First-principles data

With r²SCAN, we obtain for ordered Mg$_{0.5}$Zn$_{0.5}$S (Pmn2$_1$) a rms displacement at 298 K (Mg, a) of 0.108 Å, a rms displacement at 298 K (Mg, b) of 0.106 Å, a rms displacement at 298 K (Mg, c) of 0.115 Å, a rms displacement at 298 K (Zn, a) of 0.107 Å, a rms displacement at 298 K (Zn, b) of 0.108 Å and a rms displacement at 298 K (Zn, c) of 0.107 Å. With r²SCAN+rVV10, we obtain for NbOI$_2$ (C2) a rms displacement at 298 K (I, a) of 0.106 Å, a rms displacement at 298 K (I, b) of 0.113 Å and a rms displacement at 298 K (I, c) of 0.099 Å. Calculations on ordered Sr$_{0.5}$Ca$_{0.5}$O$_2$ (C2) with r²SCAN yield a rms displacement at 298 K (O, a) of 0.098 Å, a rms displacement at 298 K (O, b) of 0.098 Å and a rms displacement at 298 K (O, c) of 0.090 Å. Calculations on CsMnO$_4$ (Pnma) with r²SCAN yield a rms displacement at 298 K (Cs, a) of 0.162 Å, a rms displacement at 298 K (Cs, b) of 0.183 Å, a rms displacement at 298 K (Cs, c) of 0.165 Å, a rms displacement at 298 K (Mn, a) of 0.173 Å, a rms displacement at 298 K (Mn, b) of 0.169 Å and a rms displacement at 298 K (Mn, c) of 0.156 Å. Calculations on MnFe$_3$Te$_4$ (Cm) with r²SCAN yield a rms displacement at 298 K (Te, a) of 0.121 Å, a rms displacement at 298 K (Te, b) of 0.123 Å and a rms displacement at 298 K (Te, c) of 0.120 Å. Calculations on Ca$_2$CdP$_2$ (Cmc2$_1$) with r²SCAN yield a rms displacement at 298 K (P, a) of 0.085 Å, a rms displacement at 298 K (P, b) of 0.093 Å and a rms displacement at 298 K (P, c) of 0.108 Å. Calculations on Cu2SnF8 (C2/m) with r²SCAN yield a rms displacement at 298 K (F, a) of 0.122 Å, a rms displacement at 298 K (F, b) of 0.132 Å and a rms displacement at 298 K (F, c) of 0.143 Å. Calculations on CaFeOSe (Cmc2$_1$) with r²SCAN yield a rms displacement at 298 K (Ca, a) of 0.091 Å, a rms displacement at 298 K (Ca, b) of 0.110 Å, a rms displacement at 298 K (Ca, c) of 0.092 Å, a rms displacement at 298 K (Fe, a) of 0.100 Å, a rms displacement at 298 K (Fe, b) of 0.110 Å and a rms displacement at 298 K (Fe, c) of 0.102 Å.